Formula	Symmetry	Case	Method	Remark	Result	experiment
Rb<sub>3</sub>KRh<sub>2</sub>O<sub>6</sub>	C2/m, No. 12	-	r2SCAN	-	NN Rh–O separation 1.76 Å; NN K–O separation 2.61 Å; NN Rb–O separation 2.78 Å	-
TiPtHg	P4/nmm, No. 129	lattice parameters set to TiPtAu values	HSE06	-	frequency of the lowest Γ-point optical mode (negative values denote imaginary frequencies) 48.99 cm⁻¹	-
Sb<sub>0.2</sub>As<sub>1.8</sub>Te<sub>3</sub>	R-3m, No. 166	randomly substituted solid solution	r²SCAN+rVV10	-	cell volume per atom 29.1 Å³/atom	-
C12H14IN6O2S	P-1	-	r²SCAN+rVV10	-	number of 2p electrons per nitrogen atom in filled states 3.7; N 2p-band center vs. VBM (occupied states) -6.12 eV; number of 3p electrons per sulfur atom in filled states 1.3; S 3p-band center vs. VBM (occupied states) -8.12 eV; number of 5p electrons per iodine atom in filled states 5.7; I 5p-band center vs. VBM (occupied states) -1.25 eV	-
La<sub>2</sub>Sc<sub>2</sub>O	P4/mmm, No. 123	-	r2SCAN	metallic, and in good metals electrons carry most of the heat	Pugh ratio (K/G) 1.34; v<sub>l</sub> 4.81 km/s; transverse sound velocity 2.95 km/s; average speed of sound 3.25 km/s; Debye temperature 335 K; lower limit of lattice thermal conductivity 0.71 W/(m·K)	-
CoSi	Pnma, No. 62	-	r2SCAN	-	ΔE<sub>f</sub> -0.42 eV per atom	CoSi (P213): formation enthalpy = -100 kJ/mol (298 K)
FeRuP<sub>4</sub>	P2/m, No. 10	-	r2SCAN	-	E(VB) − E(VB−1) 0.33 eV	-
VGa<sub>3</sub>	I4/mmm, No. 139	-	AM05	doubtful: it includes the strain energy of another functional's geometry	ΔE<sub>f</sub> -0.25 eV per atom	-